Simulation summary

Crystal & Space group & Theory & Remark & Result \\
\hline
In2SiTe & I-42d & r2SCAN+rVV10 & - & unit cell volume (Z = 4) 503.7 Å³ \\
Sc2Ge2O5 & P-3m1 & rVV10 & - & unit cell volume 120.0 Å³; number of formula units Z 1 \\
hafnium(IV) oxide & C2/m & PBE & - & unit cell volume 356.0 Å³; number of atoms in the cell 24 \\
magnesium zinc oxide (MgZn5O6) & P31m & PBEsol & - & unit cell volume (12 atoms) 142.3 Å³ \\
vanadium molybdenum antimonide (V3Mo3Sb2) & R32 & HSE06 & - & unit cell volume (hexagonal axes, 24 atoms) 366.8 Å³ \\
Mg-Tb-Ni-Al compound Mg4TbNi4Al4 & I4/mmm & PBE & - & unit cell volume 413.9 Å³; number of atoms in the cell 26; volume per atom 15.92 Å³ \\
Cs2La2ZnCdS6 & Amm2 & PBEsol & - & unit cell volume 706.9 Å³; number of formula units Z 2; volume per atom 29.45 Å³ \\
lanthanum indium iodide (LaIn2I5) & P21/m & r2SCAN+rVV10 & - & unit cell volume 628.2 Å³; number of formula units Z 2 \\
cuprosklodowskite (CuU2Si2O10(OH)2·6H2O) & - & r2SCAN+U & - & unit cell volume (Z = 1) 384.1 Å³ \\
Ag2WS4 & I-42m & r²SCAN & - & unit cell volume 357.0 Å³; number of formula units Z 2 \\
niobium tungsten selenide (NbW3Se8) & Pm & rev-vdW-DF2 & - & unit cell volume (Z = 1) 252.8 Å³; volume per atom 21.07 Å³ \\
Rh-Ni-Cu-Al compound RhNiCu3Al5 & P4mm & HSE06 & - & unit cell volume (10 atoms) 129.1 Å³ \\
Rh2CuAl2 & P3m1 & HSE06 & - & unit cell volume 74.17 Å³; number of atoms in the cell 5 \\
lead(II) zirconate & R-3 & HSE06 & doubtful: it relaxed to a cell whose proportions differ from the given one's by over 8% & unit cell volume (hexagonal axes, Z = 6) 587.3 Å³ \\
Co2Pd & Immm & SevenNet-0 (machine-learned potential) & doubtful: it relaxed to a cell whose proportions differ from the given one's by over 8% & unit cell volume 77.04 Å³; number of atoms in the cell 6 \\
PtPdTe2Se2 & Pm & optB88-vdW & - & unit cell volume (Z = 1) 142.9 Å³ \\
Sr6Ru2ZnO12 & C2/m & PET-OMAD-S+D3(BJ) (machine-learned potential) & - & unit cell volume (Z = 2) 554.2 Å³; volume per atom 13.19 Å³ \\
aluminum thallium phosphide (AlTlP2) & I-42d & HSE06 & - & unit cell volume 375.6 Å³; number of atoms in the cell 16; volume per atom 23.48 Å³ \\
Pt-Mn-Ga compound Pt2MnGa & Fm-3m & PBE & - & unit cell volume (Z = 4) 240.8 Å³; volume per atom 15.05 Å³ \\
Mg-Ir-Cu compound Mg8Ir2Cu & C2/m & r²SCAN & - & unit cell volume (Z = 2) 390.9 Å³ \\
barium strontium oxide (BaSrO2) & P4/mmm & SG4 & - & unit cell volume 75.82 Å³; number of atoms in the cell 4; volume per atom 18.96 Å³ \\
titanium niobium tin sulfide (Ti2NbSnS8) & P-1 & rev-vdW-DF2 & - & unit cell volume (Z = 1) 246.6 Å³ \\
Y5OSe4 & I4/m & PBEsol & - & unit cell volume (20 atoms) 423.4 Å³ \\
Co-Ru-Ni compound CoRu2Ni & Cm & SevenNet-l3i5 (machine-learned potential) & - & unit cell volume 98.67 Å³; number of formula units Z 2 \\